compound & symmetry & method & result \\
\hline
orthorhombic WNb$_2$CN$_2$ & Immm, no. 71 & MACE-MPA-0 (machine-learned potential) & unit cell volume (Z = 2) 130.2 Å³ \\
trigonal MgZn$_5$O$_6$ & P3m1, no. 156 & MACE-MPA-0 (machine-learned potential) & unit cell volume (Z = 1) 148.5 Å³ \\
orthorhombic calcium oxide (CaO) & Cmcm, no. 63 & r2SCAN meta-GGA & unit cell volume (16 atoms) 238.6 Å³ \\
cubic MoSi & Pm$\bar{3}$m, no. 221 & PET-MAD-S 1.6 (machine-learned potential) & unit cell volume 27.49 Å³; number of formula units Z 1; volume per atom 13.74 Å³ \\
cubic BaSi$_2$Se$_5$ & Fd$\bar{3}$m, no. 227 & r2SCAN+rVV10 & unit cell volume 3670 Å³; number of formula units Z 16 \\
orthorhombic Y$_3$Se$_2$S & Immm, no. 71 & r2SCAN meta-GGA & unit cell volume 275.8 Å³; number of atoms in the cell 12 \\
ZrSiO4 & I41/amd & r2SCAN, at 300 K with vibrations & unit cell volume (24 atoms) 264.5 Å³ \\
monoclinic rubidium tantalate & - & r2SCAN meta-GGA & unit cell volume 666.4 Å³; number of atoms in the cell 40 \\
trigonal Ti$_3$HfAl$_8$ & P3m1, no. 156 & r2SCAN+SOC & unit cell volume 193.6 Å³; number of formula units Z 1 \\
A15 trimolybdenum silicide & Pm$\bar{3}$n, no. 223 & revTPSS & unit cell volume (8 atoms) 115.4 Å³ \\
triclinic V$_3$SeI$_3$Br$_4$ & P1, no. 1 & r2SCAN+U+rVV10 & unit cell volume (11 atoms) 315.6 Å³ \\
AlB2-type magnesium diboride & P6/mmm, no. 191 & r2SCAN meta-GGA & unit cell volume (3 atoms) 28.56 Å³ \\